Calculated properties

TlBi2 (P6/mmm) by PBEsol + spin-orbit coupling => T_c (μ* = 0.10) 6.2 K, T_c (μ* = 0.16) 4.8 K